Calculated properties

We ran PBE on NbMoIr3Co3 (space group Pm) (remark: another spin order may be lower) and found that its total magnetic moment is 0.88 μB per formula unit.

We ran PBE on TaSi2N4 (space group P63/mmc) and found that its magnetic moment is 0.00 μB per formula unit.

We ran PBEsol on CoPt12Re3 (space group P4/mmm) (remark: another spin order may be lower) and found that its total magnetic moment is 2.37 μB/formula unit.

We ran r2SCAN on Cr4Al11 (space group P-1) (remark: other calculations of this phase find no net moment) and found that its total magnetic moment is 5.00 μB per formula unit.

We ran r2SCAN on Ba25Ra7O32 (space group Pm-3m) and found that its magnetic moment is 0.00 μB per formula unit.

We ran PBE on NbRbN2 (space group I-42d) and found that its net moment per formula unit is 0.00 μB.

We ran LDA on CoFe7 (space group Pmmm) and found that its total magnetic moment is 17.93 μB/formula unit.

We ran rVV10 on Mn2HfS6 (space group P-3m1) and found that its net magnetic moment is 5.91 μB per formula unit.

We ran r2SCAN on RbGaCrO4 (space group Imm2) (remark: another spin order may be lower) and found that its magnetic moment per formula unit is 1.99 μB.

We ran r²SCAN+U on V3Ba5O13 (space group P-3) and found that its magnetic moment is 0.00 μB per formula unit.

We ran HSE06 on ThGeO4 (space group I41/amd) and found that its magnetic moment is 0.00 μB per formula unit.

We ran r²SCAN+D3 on BeCH4Br2 (space group Pbcm) and found that its magnetic moment per formula unit is 0.00 μB.

When Ga3Se4 (space group Fd-3m) is calculated with r2SCAN, the total magnetic moment per formula unit is 0.00 μB.

We ran r²SCAN+U on Fe3Sr4O10 (space group P-1) and found that its net moment per formula unit is 8.00 μB.

When Li24Zr15N28 (space group P3) is calculated with r²SCANh, the total spin moment per formula unit is 0.00 μB.

When InSr6Ge2 (space group Immm) is calculated with r2SCAN, the net moment is 0.00 μB/formula unit.

When PaCl4 (space group I41/amd) is calculated with PBEsol+SOC (remark: doubtful), the magnetic moment is 0.49 μB/formula unit.

We ran r2SCAN on Bi3Au2Pd (space group Cmcm) and found that its total magnetic moment is 0.00 μB per formula unit.

We ran r2SCAN on CdLi2Sb (space group Fm-3m) and found that its magnetic moment is 0.00 μB per formula unit.

We ran r2SCAN on filled skutterudite Fe4YP12 and found that its net magnetic moment is 0.00 μB/formula unit.

When Li18Ta17ReO36 (space group Cm) is calculated with r2SCAN, the net moment m per formula unit is 0.00 Bohr magnetons.

We ran r2SCAN on Co3B2 (space group C2/m) (remark: the magnetic order is undecided) and found that its total spin moment per formula unit is 2.64 μB.

We ran r²SCAN+rVV10 on Pu4AsBr5 (space group C2/m) and found that its total magnetic moment per formula unit is 0.00 μB.

When GaFeMnV (space group F-43m) is calculated with WC, the magnetic moment is 0.93 μB/formula unit.